Computed values

Formula; Space group; Functional; Remark; Result
ZnMnO3; Pnma, no. 62; PBE; -; "volume of the conventional unit cell (Z = 4) 188.8 Å³; volume per atom 9.440 Å³"
La2MnFeO6; R-3, no. 148; PET-OMat-S (machine-learned potential); not the ground state; volume of the conventional unit cell (hexagonal axes, Z = 3) 373.4 Å³
Ta2Te3; C2/m, no. 12; optB86b-vdW; -; "volume of the conventional unit cell 524.0 Å³; number of formula units Z 4"
Li3Ca3Zn5Sn; Imm2, no. 44; SG4; -; "volume of the conventional unit cell (24 atoms) 491.2 Å³; volume per atom 20.47 Å³"
TbAuZnAs2; P3m1, no. 156; r²SCAN; -; "volume of the conventional unit cell 104.9 Å³; number of formula units Z 1; volume per atom 20.98 Å³"
TaW2Ti; Pm, no. 6; EAM (force field); -; "volume of the conventional unit cell 67.38 Å³; number of atoms in the cell 4"
β-GaS; P63/mmc; MACE-MPA-0 (a learned potential that was trained on PBE), at its own relaxed structure and not DFT's; -; volume of the conventional unit cell (Z = 4) 192.0 Å³
Y3CoAl3; Imm2, no. 44; r²SCAN; -; "volume of the conventional unit cell 313.9 Å³; number of atoms in the cell 14"
Mn4Sb3Te; P-6m2; r²SCAN; -; "volume of the conventional unit cell 180.4 Å³; number of formula units Z 1; volume per atom 22.55 Å³"
CsNbO3 (cesium metaniobate); R3m, no. 160; r²SCAN+D3(BJ)-ATM; -; volume of the conventional unit cell (hexagonal axes, 15 atoms) 227.8 Å³
La4Te3; Cmmm, no. 65; r²SCAN; -; "volume of the conventional unit cell 521.4 Å³; number of formula units Z 2"
CaN2Cl2; C2/m; rVV10; -; "volume of the conventional unit cell 252.6 Å³; number of formula units Z 2"
LiTi2MoIn2; P4/mmm, no. 123; r²SCAN; -; "volume of the conventional unit cell 106.4 Å³; number of atoms in the cell 6"
ScZrCS; P63mc, no. 186; r²SCAN; -; "volume of the conventional unit cell 123.1 Å³; number of formula units Z 2"
LaInMo2O8; P-3m1, no. 164; r²SCAN+U; -; volume of the conventional unit cell (Z = 1) 246.1 Å³
Y3GaSn2; Pnma, no. 62; r²SCAN; -; volume of the conventional unit cell (24 atoms) 636.2 Å³